Simulation summary

When Ca2MgZn2 (Immm) is calculated with DFT (r2SCAN), the reflectance at 450 nm is 64 %, the reflectance at 550 nm is 77 %, the reflectance at 633 nm is 79 % and the reflectance at 650 nm is 80 %.

We ran DFT (r2SCAN) on CuCo2Ta (P4/mmm, tetragonal) and found that its reflectance at 450 nm is 62 %, its reflectance at 550 nm is 62 %, its reflectance at 633 nm is 61 % and its reflectance at 650 nm is 63 %.